First-principles data

kesterite SnBeCu₂Se₄, (103) face, terminated by Se over Be, from the bulk band edges
functional: DFT-r2SCAN
surface electron affinity: 5.00 eV

rutile tin dioxide, calcium incorporated on the tin sublattice
functional: DFT-HSE06
remark: the host may rearrange around Ca_Sn(+2); shallow levels aren't counted
maximum stable defect charge q: 2 e

Ba6PtS5 (C2/m), at 300 K
functional: r2SCAN+rVV10
frequency below which phonons contribute 50% of κ_L: 30 cm^-1
frequency below which phonons contribute 90% of κ_L: 89 cm^-1

NiAuZn6 (P4/mmm)
functional: DFT-r2SCAN
bare conduction-electron plasma energy E_p: 7.75 eV
minimum Drude plasma frequency over polarization directions: 7.03 eV
energy of the lowest plasmon mode: 13.30 eV
Q_LSP (−ε′/ε″) at 633 nm: 0.62
solar absorptance α_s (opaque): 25 %
visible transmittance T_vis at a film thickness of 10 nm: 21 %

Cu₃Pd₄Mn₂ (C2/m, #12)
functional: DFT-r2SCAN
magnetic moment per atom: 0.00 μB/atom

VSrTlS₄ (P2₁/m, #11)
functional: r2SCAN+rVV10 shifted to the HSE06 gap
computed E_onset − E_g: 0.26 eV
direct-transition absorption onset at α = 10 × 10⁴ cm⁻¹: 2.80 eV
α_direct at λ = 589 nm: 0.00 per μm
ideal PCE at 0.5 μm absorber thickness (direct transitions only): 9.2 %

AlAuTi (P6₃/mmc, #194)
functional: DFT-r2SCAN
highest lattice vibrational frequency: 355 cm^-1
phonon band centre: 184 cm^-1
first-moment Debye temperature: 352 K
width of the widest forbidden frequency range between phonon bands: 71 cm^-1
zero-point energy: 34.1 meV per atom
c_v at 298 K: 0.254 J/(g K)

AlMnLa₃Se₇ (P6₃, #173), at a temperature of 600 K
functional: r2SCAN+rVV10
lattice thermal conductivity κ_L: 0.73 W/(m K)
κ_lat without phonon-isotope scattering: 0.73 W/(m K)
lattice thermal conductivity at a grain size of 100 nm: 0.64 W/(m K)
thermal diffusivity due to phonons: 0.46 mm²/s
C_V/V: 1.60 MJ/(m³ K)
heat-capacity-weighted relative anharmonic linewidth (% of phonon frequency): 4.7

bridgmanite (MgSiO3) (Pnma), P on Si's site
functional: r2SCAN with HSE06 band edges
zero-phonon energy for hole capture at a centre of charge -1: 5.27 eV
Franck-Condon shift d_FC for capture of a hole by a center of charge -1: 1.68 eV
average phonon energy for hole capture in charge state -1: 86 meV
Huang–Rhys factor S (lower bound, hole capture, q = -1): 19.5
classical activation barrier to radiationless hole capture at a centre of charge -1: 1.92 eV
PL band maximum ħω_max for radiative capture of a VBM hole in charge state -1: 3.59 eV

Hg₃MgTe₄ (I-42m, #121)
functional: r2SCAN and r2SCAN+rVV10
ε(0): 17.5

Ir₂Fe (C2/m, #12)
functional: DFT-r2SCAN
modulus of elasticity in shear: 146 GPa
elastic modulus (E): 374 GPa
Poisson coefficient: 0.28
theoretical density: 17.9 g/cm3
inverse volume compressibility: 280 GPa
A^U: 0.60

C₂H₁₀N₁₂O (P-1, #2)
functional: r2SCAN+rVV10 shifted to the HSE06 gap
long-wavelength limit of the optical refractive index n_∞: 1.76
electronic contribution to the dielectric constant: 3.09
real refractive index (589 nm): 1.79
Δn(λ → ∞): 0.335
589 nm birefringence: 0.369
Abbe number V_d: 31

RhIrGa4 (I41/amd)
functional: DFT-r2SCAN
ε_2 at 3 eV excluding the intraband (Drude) term: 10
ε_2 at 5 eV excluding the intraband (Drude) term: 4.0

MnAg₃Br₆Cl₂ (C2/m, #12)
functional: r2SCAN+U+rVV10
Bader partial charge averaged over Ag sites: 0.72 e
Bader partial charge averaged over Mn sites: 1.36 e
Bader partial charge averaged over Br sites: -0.41 e
Bader partial charge averaged over Cl sites: -0.51 e

Ag₃InAs₂O₈ (C2/m, #12)
functional: DFT-r2SCAN
conduction-band effective mass: 0.31 m_0

ZnGeAsP (Cc), Sb on Ge's site, in the growth that favours it most
functional: r2SCAN with HSE06 band edges
defect formation energy of the +1 charge state for E_F at the valence band edge: 0.33 eV
defect formation energy of the 0 charge state for E_F at the valence band edge: 1.57 eV
defect formation energy of the -1 charge state for E_F at the valence band edge: 3.09 eV
defect formation energy of the -2 charge state for E_F at the valence band edge: 5.43 eV
defect formation energy of the -3 charge state for E_F at the valence band edge: 7.22 eV